Calculated properties

formula, space group, method, S-wave velocity of the polycrystalline material [km/s], Debye temperature from elastic constants [K]
YSAt, P2_1/m, DFT (LDA), 1.267, 131.3
BiCuAgSr2As, Cm, PET-OMat-S (machine-learned potential), 2.001, 220.6
In8Ir3Co, P422, MACE-MPA-0 (machine-learned potential), 1.949, 236.4
Co4Fe3Si, I4/mmm, DFT-HSE06, 3.983, 583.3